DFT results

Task: estimate the r²SCAN result for Sr2Au3GaAl4 (P-4m2).
Answer: L* value 84, a* coordinate in CIELAB color space 2, CIE 1976 b* coordinate 7 and chroma (C*ab) 8

Q: What does r2SCAN+rVV10 give for monoclinic TcC4H6S4 (No. 12)?
A: The energy above the convex hull is 132 meV/atom, the atomization energy per atom is 4.40 eV/atom and the mass density is 2.41 g/cm3.

Q: What does r2SCAN shifted to the HSE06 gap give for monoclinic Cu5Cs3O4 (No. 14)?
A: The lowest photon energy with direct absorption coefficient α_dir ≥ 1 μm⁻¹ is 3.32 eV, the calculated absorption onset energy minus bandgap is 0.22 eV, the lowest photon energy with direct absorption coefficient α_dir ≥ 10 μm⁻¹ is 3.63 eV, the direct absorption coefficient at 589 nm is 0.00 per μm and the theoretical maximum power conversion efficiency of a 0.5 μm thick solar cell from direct absorption is 2.1 %.

Task: estimate the r²SCAN result for Pt7Ge2Sb (I4/mmm).
Answer: enthalpy of formation -0.33 eV/atom